Simulation summary

Calculations on In$_{4}$AsP$_{3}$ (P6$_{3}$mc) with r2SCAN+rVV10 yield a volume of the conventional unit cell of 417.9 Å³ and a number of formula units Z of 2.
Calculations on MnONH (R3m) with r2SCAN+rVV10 yield a volume of the conventional unit cell (hexagonal axes) of 104.0 Å³ and a number of formula units Z of 3.
With DFT-r2SCAN, we obtain for Sc$_{3}$RhNi$_{2}$ (P4/mmm) a volume of the conventional unit cell of 95.47 Å³, a number of formula units Z of 1 and a volume per atom of 15.91 Å³.
Calculations on ScInN$_{2}$ (P4/mmm) with MS2 yield a volume of the conventional unit cell of 47.98 Å³, a number of atoms in the cell of 4 and a volume per atom of 12.00 Å³.
With DFT-r2SCAN, we obtain for Cu2Ga2Te3S (C2) a volume of the conventional unit cell (16 atoms) of 398.2 Å³ and a volume per atom of 24.89 Å³.
With DFT-r2SCAN, we obtain for InAl$_{3}$PSb$_{3}$ (R3m) a volume of the conventional unit cell (hexagonal axes, 24 atoms) of 683.2 Å³ and a volume per atom of 28.46 Å³.
With DFT-PBE, we obtain for Sc$_{3}$SiN (Pm$\bar{3}$m) a volume of the conventional unit cell of 81.85 Å³ and a number of formula units Z of 1.
Calculations on Sn$_{2}$Ge$_{5}$Se$_{7}$ (C2/m) with SevenNet-l3i5 (machine-learned potential) yield a volume of the conventional unit cell (Z = 2) of 682.9 Å³.
With DFT-r2SCAN, we obtain for CeZn$_{5}$ (P6/mmm) a volume of the conventional unit cell of 104.6 Å³ and a number of atoms in the cell of 6.
Calculations on Pd$_{4}$Ga (Cmmm) with r2SCAN+rVV10 yield a volume of the conventional unit cell (10 atoms) of 155.8 Å³.
Calculations on SrS$_{2}$ (Immm) with DFT-r2SCAN yield a volume of the conventional unit cell of 160.7 Å³, a number of formula units Z of 2 and a volume per atom of 26.78 Å³.
With DFT-r2SCAN, we obtain for CrO$_{2}$ (R$\bar{3}$m) a volume of the conventional unit cell (hexagonal axes, 9 atoms) of 98.55 Å³ and a volume per atom of 10.95 Å³.